Task: estimate the DFT-r2SCAN result for intermetallic MgTiRhZn (space group P4mm, #99).
Answer: σ_abs/V for a small spherical nanoparticle in water at λ = 400–700 nm 11 μm²/μm³ and σ_abs/V for a small spherical nanoparticle in water at λ = 700–1350 nm 5.0 μm²/μm³

Q: What does DFT-r2SCAN give for intermetallic HfBe (space group Cmcm, #63)?
A: The σ_abs/V for a small spherical nanoparticle in water at λ = 400–700 nm is 24 μm²/μm³ and the σ_abs/V for a small spherical nanoparticle in water at λ = 700–1350 nm is 7.1 μm²/μm³.